Simulation summary

| crystal | space group | theory | result |
|---|---|---|---|
| Hf3N4Nb | P2/m, #10 | DFT (PBE) | cell volume 91.67 Å³; number of atoms in the cell 8 |
| LiNa2Sb | P6_3/mmc, #194 | r2SCAN meta-GGA | cell volume 205.6 Å³; number of atoms in the cell 8 |
| La2AsO2 | I4/mmm | DFT (PBEsol) | cell volume 207.4 Å³; number of atoms in the cell 10; volume per atom 20.74 Å³ |
| CsO6SbTe | Imma, #74 | r2SCAN meta-GGA | cell volume 536.0 Å³; number of formula units Z 4 |
| AlBGa4N4Sb2 | Cm, #8 | DFT (PBEsol) | cell volume 346.2 Å³; number of atoms in the cell 24 |
| Ga2SeTe2 | Cm, #8 | PET-OMat-S (machine-learned potential) | cell volume (Z = 2) 312.0 Å³; volume per atom 31.20 Å³ |
| Zn2(Se2)2·11H2O | P21 | r2SCAN+rVV10 | cell volume 909.5 Å³; number of formula units Z 2 |
| Co2Fe3Ni | Cmmm, #65 | DFT (PBE) | cell volume 137.7 Å³; number of atoms in the cell 12; volume per atom 11.47 Å³ |
| Mg2RhIn5 | P4/mmm | r2SCAN meta-GGA | cell volume (8 atoms) 176.1 Å³ |
| LuTe2Tl | R-3m, #166 | DFT (PBE) | cell volume (hexagonal axes) 411.1 Å³; number of atoms in the cell 12 |
| FeMnSnV | F-43m, #216 | DFT (PBEsol) | cell volume 205.7 Å³; number of formula units Z 4 |
| MgRu6Si5 | Immm, #71 | r2SCAN meta-GGA | cell volume (24 atoms) 301.2 Å³ |
| cesium hexafluorogermanate (Cs2GeF6) | Fm-3m, #225 | r2SCAN meta-GGA | cell volume (Z = 4) 718.9 Å³ |
| NTi3Zn | Pm-3m, #221 | HISS+SOC | cell volume (5 atoms) 66.83 Å³ |
| Na2O3V | Cmc2_1, #36 | r2SCAN+U | cell volume 292.3 Å³; number of formula units Z 4 |
| antifluorite diberyllium boride | - | optB88-vdW | cell volume 95.28 Å³; number of atoms in the cell 12 |
| ZrTiO4 | P21212 | rigid-ion Morse (force field) | cell volume 138.3 Å³; number of atoms in the cell 12 |
| Ni3Rh | C2/m, #12 | r2SCAN meta-GGA | cell volume (Z = 2) 92.24 Å³; volume per atom 11.53 Å³ |
| GaLa2Rh | P4/mmm, #123 | WC | cell volume 95.70 Å³; number of atoms in the cell 4 |
| CdMnO2 | R-3m, #166 | SevenNet-l3i5 (machine-learned potential) | cell volume (hexagonal axes, 12 atoms) 150.1 Å³; volume per atom 12.51 Å³ |
| FeB-type zirconium monogermanide | - | r2SCAN meta-GGA | cell volume 150.5 Å³; number of atoms in the cell 8; volume per atom 18.81 Å³ |
| Br6Hg3Se2Zr | P2_1/c, #14 | DFT (PBEsol) | cell volume 714.7 Å³; number of formula units Z 2; volume per atom 29.78 Å³ |
| silver(I) chloride (AgCl) | P6_3mc, #186 | GFN1-xTB (tight binding) | cell volume (4 atoms) 110.7 Å³ |
| AsBaEuI | R3m, #160 | r2SCAN+rVV10 | cell volume (hexagonal axes, 12 atoms) 439.8 Å³ |